DFT results

Task: estimate the r²SCAN+rVV10 result for rhombohedral RbGeBr3 (space group R3m).
Answer: cell volume V (hexagonal axes, 15 atoms) 504.9 Å³

Q: What does r²SCAN+rVV10 give for CsThBS4 (space group P21/m)?
A: The cell volume V (14 atoms) is 344.1 Å³.

Task: estimate the r²SCAN+U result for triclinic K2Fe(SO4)2·2H2O (space group P-1).
Answer: cell volume V (38 atoms) 443.5 Å³

Q: What does PBEsol give for monoclinic YLu3Sb2S2 (space group Cm)?
A: The cell volume V is 368.4 Å³ and the number of formula units Z is 2.

Q: What does PBEsol give for orthorhombic MnNi3Co2 (space group Amm2)?
A: The cell volume V is 125.9 Å³, the number of atoms in the cell is 12 and the volume per atom is 10.49 Å³.

Q: What does r2SCAN give for cubic ScIrCoAl (space group F-43m)?
A: The cell volume V is 225.4 Å³ and the number of formula units Z is 4.

Q: What does r2SCAN give for orthorhombic NaCaBiWO6 (space group Pna2_1)?
A: The cell volume V (40 atoms) is 636.8 Å³.

Task: estimate the r2SCAN result for tetragonal CaCoSn (space group P4/nmm).
Answer: cell volume V (Z = 2) 139.0 Å³ and volume per atom 23.16 Å³